Simulation summary

At the PBEsol level, Ta2Nb3Te4 (Cm, no. 8) shows a density of states within about 0.2 eV of the Fermi energy of 0.582 states/eV per atom.